According to r²SCAN, CsCdP in P-6m2 has a formation energy from the elements of -0.45 eV/atom.
According to r²SCAN, Eu5(BO3)3Cl in C2221 has a bulk-to-shear modulus ratio of 3.11, a longitudinal sound velocity of 4.37 km/s, a speed of sound (transverse waves) of 2.07 km/s, an average sound velocity of 2.33 km/s, a θD of 285 K and a lower limit of lattice thermal conductivity of 0.80 W/(m·K).
At the r²SCAN level, Sc₅Ru₄Ge in P4/mmm shows an average QTAIM charge of Sc of 1.48 e, an average QTAIM charge of Ru of -1.54 e and an average QTAIM charge of Ge of -1.24 e.
According to HSE, BaMnB₂O₅ (100) in P2₁/c (terminated by O over Ba, from the bulk band edges) has a conduction band minimum below the vacuum level of -0.30 eV.
According to r2SCAN+U, BaMn₂O(PO₄)₂ in C2 has a total magnetic moment per atom of 0.57 μB per atom.
At the GGA-PBEsol level, the (010) surface of SrCaO4 in C2/m (7.1 Å film) shows a conduction band minimum below the vacuum level of 1.70 eV.
At the HSE level, Y₄RuCo in I422 shows a DOS within ~0.2 eV of EF of 0.854 states/eV per atom, an elastic stiffness c11 of 128.6 GPa, an elastic stiffness c12 of 64.10 GPa, an elastic stiffness c13 of 31.75 GPa, an elastic stiffness c33 of 136.2 GPa and an elastic stiffness c44 of -11.86 GPa.
At the HSE06+SOC level, p-type carriers in Na₃VOS₃ in Cmc2₁ shows a 300 K Seebeck coefficient when doped to 1e+18 carriers per cubic centimeter of 627 μV K⁻¹, a 300 K Seebeck coefficient when doped to 1e+19 carriers per cubic centimeter of 429 μV K⁻¹, a 300 K Seebeck coefficient when doped to 1e+20 carriers per cubic centimeter of 237 μV K⁻¹ and a 300 K Seebeck coefficient when doped to 1e+21 carriers per cubic centimeter of 75 μV K⁻¹.
At the DFT-LDA level, WRh₂Al in P4/mmm (remark: doubtful: it includes the strain energy of another functional's geometry) shows a formation energy from the elements of -0.64 eV/atom.
According to PET-OMAD-S (machine-learned potential), GaAl₂Sb₃ in C222₁ has a bulk modulus B of 48 GPa.
At the r2SCAN+U level, CrTiGeO₆ in P4₂nm shows an average QTAIM charge of Cr of 2.12 e, an average QTAIM charge of Ti of 2.43 e, an average QTAIM charge of Ge of 2.57 e and an average QTAIM charge of O of -1.19 e.
According to r2SCAN+D3(BJ), CaHN in I4mm (at the lattice parameters of SrHN) has a lowest optical phonon frequency at Γ (imaginary shown as negative) of 71.00 cm-1, an average electronic part of the relative permittivity of 4.218, a direction-averaged n(0) of 2.054 and a refractive index difference ne − no of -0.117.
According to r²SCAN, YIr₂Ga₂ in I4/mmm has a density of states at the Fermi level of 0.63 per eV per atom.
According to r²SCAN, tetraboron carbide in Cm has an implicit (volume expansion) part of the temperature derivative of the energy gap at 300 K of 0.01 meV/K, a band gap shift due to zero-point lattice expansion of 11 meV and an implicit (lattice dilation) shift of Eg at 300 K from its static-lattice value of 12 meV.
At the PET-OMat-S (machine-learned potential) level, Cs₂HgSnTe₄ in I-42m shows a formation energy from the elements of -0.60 eV/atom.
At the r²SCAN level, Mg₃Pt₂Al in Fd-3m (remark: without LO-TO splitting) shows a highest Γ-point phonon frequency of 350 cm-1.